DFT results

crystal, space group, method, electron band mass [m_e]
Sr3In2O5Se, P4/mmm, DFT (PBEsol), 0.19